N2 adsorbed at the Na site of LiF(001) under +2% strain was studied in PBE-D3, where its adsorbate–site distance equals 2.74 angstrom and its ΔE_vac equals -0.13 eV. Within r2SCAN, KAcF4 (space group P4/mmm) is found to have a computed Eg^dir of 7.53 eV. LiCrF4 (space group Cmmm) was studied in HSE06, where its computed Eg equals 5.1 eV. Within GW (G₀W₀@PBE), Al2InN3 (space group P-3m1) is found to have a computed Eg of 3.6 eV.